Calculations on ordered ZnS₀.₅Te₀.₅ in P4̄m2, #115 with PET-OMat-S (machine-learned potential) yield a unit cell volume of 98.73 Å³, a number of atoms in the cell of 4 and a volume per atom of 24.68 Å³. With GGA-PBEsol, we obtain for Mo₄CH₂ in Pbam, #55 a unit cell volume (Z = 2) of 141.7 Å³ and a volume per atom of 10.12 Å³. With r²SCAN, we obtain for HgAuMn in P4/nmm, #129 a unit cell volume of 110.8 Å³ and a number of formula units Z of 2. Calculations on Mg₂Ba₂AsPO in Cmcm, #63 with HSE yield a unit cell volume (Z = 4) of 642.7 Å³. With r²SCAN, we obtain for Lu3Zr4Pd8 in I4/mmm a unit cell volume of 570.3 Å³ and a number of atoms in the cell of 30. Calculations on HfSn₃F₁₀ in Pmmm, #47 with PET-OMAD-S (machine-learned potential) yield a unit cell volume (14 atoms) of 186.8 Å³. With r2SCAN+rVV10, we obtain for Pd₄ZrHf₂Ge₂Si₂ in Immm, #71 a unit cell volume (22 atoms) of 356.2 Å³. With SevenNet-0 (machine-learned potential), we obtain for SnCuBaGe₂ in I4mm, #107 a unit cell volume of 237.2 Å³, a number of formula units Z of 2 and a volume per atom of 23.72 Å³. Calculations on HfGeO₄ in P4̄2₁m, #113 with SevenNet-0 (machine-learned potential) yield a unit cell volume of 134.8 Å³ and a number of atoms in the cell of 12. With MS1, we obtain for BiIn₂SbO₈ in Immm, #71 a unit cell volume of 313.9 Å³, a number of formula units Z of 2 and a volume per atom of 13.08 Å³. With CHGNet 0.3.0 (machine-learned potential), we obtain for rutile GeO₂ in P4₂/mnm, #136 a unit cell volume (6 atoms) of 58.44 Å³. Calculations on ZnPdRhTi in F4̄3m, #216 with r²SCAN yield a unit cell volume (Z = 4) of 228.2 Å³. With r²SCAN, we obtain for In₂Ni₉Ce in P4/mbm, #127 a unit cell volume of 323.5 Å³ and a number of atoms in the cell of 24. With PET-MAD-S 1.6 (machine-learned potential), we obtain for C₅Ge₂Si₃ in Imm2, #44 a unit cell volume of 253.3 Å³ and a number of formula units Z of 2. Calculations on MnNbTa in Imma, #74 with HISS (remark: doubtful: the cell isn't fully relaxed) yield a unit cell volume (Z = 4) of 206.6 Å³. Calculations on Cd₃PbS₄ in Pm, #6 with HSE yield a unit cell volume (8 atoms) of 221.1 Å³.